Computed values

We ran r2SCAN on orthorhombic Ca₅Sn₂As₆ (Pbam, No. 55) and found that its unit cell volume is 673.1 Å³ and its number of atoms in the cell is 26.
When orthorhombic In₄GaP₄Sb (Imm2, No. 44) is calculated with SOGGA, the unit cell volume is 512.3 Å³ and the number of formula units Z is 2.
When tetragonal Ag₂MnPbTe₄ (I4̄2m, No. 121) is calculated with WC, the unit cell volume is 523.4 Å³, the number of formula units Z is 2 and the volume per atom is 32.71 Å³.
We ran r2SCAN on trigonal CsInCdCl₆ (P312, No. 149) and found that its unit cell volume (9 atoms) is 305.6 Å³.